Simulation summary

According to DFT-r2SCAN, the (10-17) surface of AgInS2 (space group R-3m) (remark: perhaps lowered by a distortion) has a surface energy γ of 0.4 J/m². According to DFT-r2SCAN, a (311) slab of AuSb (space group Fm-3m, #225) has a surface energy γ of 0.6 J/m². According to DFT-r2SCAN, a (001) slab of Au4La (space group I4/mmm, #139) (film thickness 7.2 Å) has a surface energy γ of 0.8 J/m². According to WC, the (110) surface of InGaSb2 (space group I-42d) (11.2 Å film) (remark: doubtful: it includes the strain energy of another functional's geometry) has a surface energy γ of 0.5 J/m². At the DFT-r2SCAN level, a (100) slab of eta-carbide CCo2Mo4 (terminated by half a plane of Mo, with Mo beneath) shows a surface energy γ of 3.3 J/m². At the MACE-MPA-0 (machine-learned potential) level, a (110) slab of Cd4S5Sn (space group I4/mmm, #139) (film thickness 10.9 Å) shows a surface energy γ of 0.2 J/m². At the DFT-r2SCAN level, a (10-13) slab of CoSn-type PtTl shows a surface energy γ of 0.7 J/m².